Within r2SCAN meta-GGA, CaCo2Si2 (space group I4/mmm, no. 139) is found to have a unit cell volume (Z = 2) of 147.7 Å³.
Within PET-OMat-S (machine-learned potential), AlInPSb (space group Pmm2, no. 25) is found to have a volume of the conventional unit cell of 89.65 Å³ and a number of formula units Z of 1.
Li2Mg2PdPtSn2 (space group P-4m2, no. 115) was studied in r2SCAN meta-GGA, where its volume of the unit cell (Z = 1) equals 134.0 Å³.
Within r2SCAN meta-GGA, Al11MoO24Se2Sr8 (space group P1, no. 1) is found to have a unit cell volume (Z = 1) of 814.7 Å³.